formula, space group, functional, remark, magnetic moment [μB per formula unit]
Ti4Co8Sn3Si, R-3m, r²SCAN, another spin order may be lower, 8.0
Ag2Sr(CO3)2, R-3m, r²SCAN, -, 0.00
TiAu2, I4/mmm, r²SCAN, other calculations of this phase find no net moment, 0.55
Rb2Tl2I5Br3, P4mm, r²SCAN, -, 0.00
corundum-type Cr2O3, -, LDA, in its own antiferromagnetic order, 0.00
Y4HfTiIr2Si4, I-42m, r²SCAN, doubtful; another spin order may be lower, 2.55
D03 Ta3W, Fm-3m, r2SCAN+rVV10, -, 0.00
PdB, Fm-3m, r²SCAN, -, 0.00
Sr3ZnIrO6, R-3c, PBE, another spin order may be lower, 0.98
TiGeO4, I41md, HSE06, -, 0.00
Ca2AlNbO6, R-3, PBEsol, -, 0.00
FeAu3Cl6, R-3, r2SCAN+rVV10, -, 0.00
MgCoZn, Imma, r²SCAN, -, 0.00
Pd3Ag5, Cmmm, r²SCAN, -, 0.00
Ba3Mn2Ni4As6, I4/mmm, r²SCAN, -, 0.00
LiGaN, P-3m1, HSE06, -, 0.00
V2Al5Ge, P4/mmm, r²SCAN, -, 0.00
MnPt2Al, P4/mmm, LDA, not the ground state, 4.08
NiCN2, R-3m, r²SCAN, -, 0.00
TlMgBrCl2, P4/mbm, r2SCAN+rVV10, -, 0.00
Mg2NiAuN, P4/mmm, r²SCAN, -, 0.00
ZrMnCoNi, F-43m, r²SCAN, -, 6.01
SrZrSe3, Pnma, r²SCAN, -, 0.00
CoAgAs, P21/m, r2SCAN+rVV10, the magnetic order is undecided, 0.23